At the r2SCAN meta-GGA level, C14 ZrAl2 (P63/mmc) shows a maximum phonon energy of 60 meV.
According to r2SCAN meta-GGA, InRhSm (No. 189) has a ΔEf of -0.83 eV per atom.
According to r2SCAN meta-GGA, KRbSi₂O₅ (No. 14) has a volume of 16.2 A^3/atom.
According to r2SCAN+rVV10, C₁₃H₁₄BClN₄O₄ (No. 2) has a me* (DOS) of 4.9 m_e, a Nc at 300 K of 2.7e+20 cm⁻³, an energy separation to the next conduction band of 0.06 eV, an effective mass (holes) of 18 m_e, a hole DOS mass mdh of 11 m_e and a valence band effective density of states Nv at 300 K of 9.1e+20 cm⁻³.
According to r2SCAN with HSE06 band edges, interstitial H in Nb2O2(SO4)3 (Pna21) has a FWHM at 300 K of the luminescence from hole capture by a centre of charge 0 of 0.65 eV.
At the r2SCAN+rVV10 level, Si_As (site 4 of 4) in GaIn₆P₃As₄ (No. 160) (1 out of 16) (remark: doubtful: the moment doesn't fit the electron count, so bands are partly filled on this k-mesh) shows a total magnetization of the cell of 0.556 Bohr magnetons and a largest local magnetic moment (spin contribution) of 0.112 Bohr magnetons.
At the r2SCAN meta-GGA level, AgBaGe₂ (No. 63) shows a reflectance (λ = 450 nm) of 42 %, a reflectance (λ = 550 nm) of 43 %, a reflectance (λ = 633 nm) of 47 % and a reflectance (λ = 650 nm) of 48 %.
At the r2SCAN+rVV10 level, HgK₂Po₂ (No. 72) shows a mean Bader atomic volume of potassium of 24.1 Å^3, a mean Bader atomic volume of mercury of 27.7 Å^3 and a mean Bader atomic volume of polonium of 61.8 Å^3.
At the AM05 level, TbB2 (P6/mmm) shows a ΔEf of -0.58 eV per atom.
According to HSE06 hybrid DFT, MgYZn2Hg (I-4m2) has a computed energy gap of 0.00 eV.
At the r2SCAN meta-GGA level, In₄IrRh₂ (No. 166) shows a D(EF) with spin-orbit interaction of 0.49 per eV per atom.
According to r2SCAN+D3(BJ), neutral Va_O in V₄Cu₃AgO₁₂ (No. 204) (40-atom supercell) (remark: doubtful: the cells may be in different spin or electronic states, so their differences needn't come from the stated change) has a DOS within ~0.4 eV of EF of 0.282 states/eV per atom.
According to r2SCAN+rVV10, TaVO4 (I41md) has a volume of 11.0 A^3/atom.
At the r2SCAN meta-GGA level, Ba2Sc2O5 (Ima2) shows a Ba root mean square displacement (1D RMSD) at 0 K of 0.036 angstrom, a Sc root mean square displacement (1D RMSD) at 0 K of 0.042 angstrom and an O root mean square displacement (1D RMSD) at 0 K of 0.061 angstrom.
At the DFT (PBEsol) level, MoTiHf₂N₂ (No. 38) shows a DOS within ~0.4 eV of EF of 0.541 states/eV per atom.
According to r2SCAN+rVV10, amorphous Si₀.₇₇B₀.₂₃O₀.₇₉N₀.₇₃ (remark: a learned potential made the glass) has a cv (harmonic, 500 K) of 1.01 J g⁻¹ K⁻¹ and a cv (harmonic, 600 K) of 1.09 J g⁻¹ K⁻¹.